Calculated properties

Compound & Space group & Theory & Remark & Result \\
\hline
monoclinic In$_{2}$Se$_{3}$ (indium sesquiselenide) & C2, No. 5 & r2SCAN+rVV10 & - & elastic shear modulus 16 GPa; Young's modulus (Y) 40 GPa \\
orthorhombic SrCaAu$_{10}$ & Pmmm, No. 47 & r2SCAN meta-GGA & - & absorption cross section per unit volume of a small sphere in water from 400 to 700 nm 27 μm²/μm³; absorption cross section per unit volume of a small sphere in water from 700 to 1350 nm 6.4 μm²/μm³ \\
Pd$_{3}$Te$_{2}$(010) (Cmcm)/ZnGeAs$_{2}$(110) (I$\bar{4}$2d) & - & r2SCAN+rVV10 & - & closest atomic contact across the interface 2.42 Å; interfacial dipole energy -0.16 eV \\
Pb6S5 & C2/m & r2SCAN+rVV10 & metallic, and in good metals electrons carry most of the heat & bulk modulus divided by modulus of rigidity 2.48; P-wave velocity V$_{P}$ 3.08 km s⁻¹; shear wave velocity 1.58 km s⁻¹; v$_{m}$ 1.77 km s⁻¹; T$_{D}$ 175 K; glass limit of κ$_{lat}$ 0.38 W/mK \\